Computed values

- Ba6ZrO8 [Fm-3m]: QSGW calculated band gap 5.85 eV
- MgSc2O [R-3m, #166]: HSE volume per atom 17.2 A^3/atom
- Sc2Mg6N [P-31m, #162]: r²SCAN bulk modulus K 54 GPa
- Co3Pt5 [P4/mmm, #123]: MACE-MPA-0 (machine-learned potential) (remark: without LO-TO splitting) highest optical phonon frequency at Γ 222 cm⁻¹